1. Li2MgNb4O8 (R-3m): evGW0 from r²SCAN evGW0 direct band gap 2.69 eV
2. Ta4CoRh intermetallic (P4/mcc, tetragonal): r2SCAN magnitude of the Co quadrupole coupling constant 25.5 MHz, highest ν_NQR(Co) 5.46 MHz, Vzz(Rh) -4.45 ×10²¹ V/m², EFG asymmetry parameter η at the Rh site 0.00